DFT results

## F2 Nb1 O4 Ta1 (space group #59)
r2SCAN+rVV10 results
unit-cell volume: 238.2 Å³
number of formula units Z: 2

## Ca1 Co1 Cu1 La1 (space group #5)
r2SCAN+rVV10 results
conventional cell volume (8 atoms): 177.9 Å³

## B1 Hf2 Mn6 (space group #225)
vdW-DF2 results
volume of the conventional unit cell (36 atoms): 495.4 Å³

## EuIG (space group #230)
PBE+U results
unit cell volume (160 atoms): 2016 Å³

## rubidium tellurite (space group #14)
r2SCAN+rVV10 results
cell volume: 513.8 Å³
number of formula units Z: 4
volume per atom: 21.41 Å³

## Ag2 Mg3 Sr1 (space group #191)
r2SCAN results
unit cell volume (6 atoms): 145.0 Å³

## ferrous selenide (space group #119)
r2SCAN results
unit-cell volume (4 atoms): 89.64 Å³

## Cl2 Pb3 Si1 (space group #12)
HISS results
unit cell volume (12 atoms): 364.0 Å³

## N1 O2 Zr6 (space group #58)
r2SCAN results
unit cell volume (Z = 2): 288.2 Å³
volume per atom: 16.01 Å³

## K1 Rh2 Sb2 (space group #139)
r2SCAN+rVV10 results
conventional cell volume (10 atoms): 245.6 Å³

## Al3 O6 Y1 (space group #148)
r2SCAN results
cell volume (hexagonal axes, Z = 3): 314.0 Å³
volume per atom: 10.47 Å³

## Ba1 Cu2 Ga1 (space group #166)
SCAN results
volume of the conventional unit cell (hexagonal axes, 12 atoms): 265.5 Å³
volume per atom: 22.12 Å³